Calculations on olivine GeMn2S4 with r2SCAN yield a mean Mn on-site force constant of 69 N/m, a mean Ge on-site force constant of 256 N/m and a mean S on-site force constant of 129 N/m. With r2SCAN, we obtain for MoPt4Rh2 in C2/m, No. 12 an absorption cross section per unit volume of a small sphere in water from 400 to 700 nm of 7.2 μm²/μm³ and an absorption cross section per unit volume of a small sphere in water from 700 to 1350 nm of 2.0 μm²/μm³.